Calculated properties

r²SCAN+D3(BJ) gives SrAuSi [P-6m2] a D(E) averaged from about 0.4 eV below to about 0.4 eV above EF of 0.496 states/eV per atom.
DFT-r2SCAN predicts that Sr2CuTiS5 [Cmc21] has a density of electronic states at εF of 0.41 per eV per atom.
DFT-PBEsol gives PrAgAl3 [I4mm] (-0.75% biaxial strain in the (100) plane) a length of lattice vector c of 10.98 Å, a ρ of 5.514 g/cm3, a mean nearest-neighbour distance of 2.643 Å, a shortest Pr–neighbor distance in the first coordination shell of 3.166 Å, a longest Pr–neighbour distance in the first coordination sphere of 3.611 Å and an out-of-plane strain normal to (100) of 0.636 %.
r²SCAN+rVV10 predicts that Cs2PdAs2 (cesium palladium arsenide) [#63] (at 300 K) has a median mean free path (MFP) of heat-conducting phonons of 8.2 nm, a median phonon group velocity (heat-carrying modes) of 1.2 km/s and a median τ of heat-carrying phonons of 6.3 ps.
r²SCAN+U predicts that MnMgSi2O6 [#15] (remark: without LO-TO splitting) has an ω_max(Γ) of 1054 cm⁻¹.
DFT-r2SCAN predicts that Ta4BSe5 [#12] has a mean imaginary part of the interband dielectric function from 800 to 2500 nm of 8.1.
r²SCAN+U gives VCaP2O7 [#2] (remark: without LO-TO splitting) an ω_max(Γ) of 1179 cm⁻¹.
DFT-r2SCAN predicts that the La-Ir-Zn compound La3Ir4Zn7 [#12] has a ⟨q_Bader⟩(La) of 1.50 e, a ⟨q_Bader⟩(Ir) of -1.39 e and a ⟨q_Bader⟩(Zn) of 0.16 e.
DFT-PBEsol gives Cs3RbSe2 (cesium rubidium selenide) [#115] an elastic stiffness constant C13 of 9.20 GPa, an elastic stiffness constant C33 of 23.67 GPa, an elastic stiffness constant C44 of 4.70 GPa, a ν (Hill average) of 0.324, an aggregate compressional wave velocity VP of 2.374 km/s and a polycrystalline transverse sound velocity of 1.210 km/s.
DFT-r2SCAN predicts that LaMgGe2 (lanthanum magnesium germanide) [#62] has an occupation n_5d per La atom of 2.3, a La 5d-band center vs. EF (occupied states) of -2.52 eV, an occupation n_4f per La atom of 0.2, a La 4f-band center vs. EF (occupied states) of -1.70 eV, an occupation n_4s per Ge atom of 1.4 and a Ge 4s-band center vs. EF (occupied states) of -9.00 eV.
DFT-HSE06 predicts that Cd3HgTe4 [Pmm2] has a lowest Γ-point phonon frequency excluding acoustic modes (imaginary reported as negative) of 26.87 cm⁻¹.
Stillinger-Weber (force field) gives ZnCd3S3Te [#156] a cell volume per atom of 25.4 Å^3/atom.
DFT-r2SCAN gives the Rh-Ga compound Rh6Ga5 [#71] an incompressibility of 194 GPa.
PET-OMat-S (machine-learned potential) predicts that V3W [Fm-3m] has a ΔEf of -0.04 eV atom⁻¹.
DFT-r2SCAN predicts that Na2BeF4 [P21/c] has a Vzz at the Be nucleus of 0.075 ×10²¹ V/m², an asymmetry parameter of the electric field gradient at Be of 0.89, an absolute value of the nuclear quadrupole coupling constant of beryllium of 0.096 MHz and a Be NQR frequency ν_NQR (highest line) of 0.054 MHz.
DFT-HSE06 gives a vanadium-for-copper substitution in Cu2SrBaSe2F2 [#99] a (2+/+) charge transition level above the VBM of 0.28 eV, a (2+/+) charge transition level below the CBM of 2.24 eV, a (+/0) charge transition level above the VBM of 1.44 eV, a (+/0) charge transition level below the CBM of 1.09 eV, a (0/-) charge transition level above the VBM of 2.20 eV and a (0/-) charge transition level below the CBM of 0.32 eV.